Calculated properties

r2SCAN run on BaMg11Au [C2/m] finished: elastic stiffness constant C11 = 71.1 GPa, elastic stiffness constant C12 = 21.7 GPa, elastic stiffness constant C13 = 22.6 GPa, elastic stiffness constant C22 = 68.2 GPa, elastic stiffness constant C23 = 29.4 GPa, elastic stiffness constant C33 = 63.0 GPa
r2SCAN+rVV10 run on CoInTiTe3 [P2_1/m] finished: shortest Co–Te distance = 2.57 Å, shortest Ti–Te distance = 2.69 Å, shortest In–Te distance = 3.16 Å
r2SCAN run on LiCu [R-3m] finished: formation energy per atom = 0.0 eV atom⁻¹
r2SCAN run on Cs3Tl2PuO6 [C2/m] finished: energy above the ground-state hull = 62 meV atom⁻¹, cohesive energy Ec = 3.98 eV atom⁻¹, D_calc = 7.18 g/cm^3, formation energy E_f calculated with spin–orbit coupling (SOC) = -1.798 eV atom⁻¹
r2SCAN+rVV10 run on Ba8Fe3GaS16 [Pm] finished: formation energy per atom = -1.6 eV atom⁻¹
PBEsol run on BaAuSi [P-6m2] finished: electron-phonon resistivity at 300 K = 45 μΩ cm
MACE-MPA-0 (machine-learned potential) run on Cu3AgO4 [Pmmm] finished: average volume per atom = 12 Å³ per atom
PBEsol run on Mg5Al6O14 [Pmma] finished: average volume per atom = 10 Å³ per atom